CsVAs2O7 in C2 by DFT-HSE06 (remark: another spin order may be lower) -> total magnetic moment per formula unit 2.00 μB